Computed values

With r2SCAN meta-GGA, we obtain for the (001) surface plane of orthorhombic TaRhCu in Cmcm a surface energy of 2.16 J/m2.
With r2SCAN meta-GGA, we obtain for the (110) surface plane of cubic trimanganese silicide in Pm3̄n a surface energy of 1.64 J/m2.
Calculations on the (210) surface plane of orthorhombic CaAuIn in Pnma with r2SCAN+rVV10 yield a surface energy of 0.92 J/m2.
With DFT-LDA, we obtain for the (133) surface of Li2Ba6Zn in Fmmm (remark: perhaps lowered by a distortion) a surface energy of 0.44 J/m2.
With r2SCAN+rVV10, we obtain for the (131) surface plane of orthorhombic ThWB₄ in Cmmm a surface energy of 2.57 J/m2.
With r2SCAN meta-GGA, we obtain for the (112) surface plane of tetragonal BaAuZn₂Ge in I4mm a surface energy of 0.75 J/m2.
With r2SCAN meta-GGA, we obtain for the (100) surface of MgCr2O4 in Fd-3m (remark: may be polar) a surface energy of 2.02 J/m2.
Calculations on the (110) surface plane of cubic aluminum trifluoride with r2SCAN+rVV10 yield a surface energy of 1.12 J/m2.
With r2SCAN+rVV10, we obtain for the (110) surface plane of c-boron monophosphide a surface energy of 2.32 J/m2.
Calculations on the (010) surface plane of orthorhombic scandium(II) oxide in Pmmn with r2SCAN meta-GGA yield a surface energy of 1.14 J/m2.
With PET-MAD-S 1.6 (machine-learned potential), we obtain for the (100) surface plane of monoclinic Rh₇Al₃ in C2/m (12.8 Å film) a surface energy of 2.35 J/m2.
Calculations on the (221) surface plane of cubic Pt₂ZnGa in Fm3̄m with r2SCAN+rVV10 yield a surface energy of 1.43 J/m2.